Calculated properties

rhombohedral Cu2Pb5Se6 in R-3m; HSEsol; computed band gap: 0.4 eV
P42/ncm AuBr(001)/Fm-3m NaF(100); r²SCAN+rVV10; work of separation: 0.186 J/m²; shortest distance across: 3.12 Å; interface dipole: 0.320 eV
monoclinic C13H12N4O3S in P21/m; r²SCAN+rVV10; electrons per atom (filled shells, C 2p): 2.5; band centre from the valence band top (filled shells, C 2p): -5.90 eV; electrons per atom (filled shells, H 1s): 0.7; band centre from the valence band top (filled shells, H 1s): -6.01 eV; electrons per atom (filled shells, O 2p): 4.6; band centre from the valence band top (filled shells, O 2p): -3.73 eV
tetragonal In3Te2Se in I4/mmm; r²SCAN+rVV10; rms displacement along one axis at 0 K (In): 0.046 Å; rms displacement along one axis at 0 K (Te): 0.041 Å; rms displacement along one axis at 0 K (Se): 0.051 Å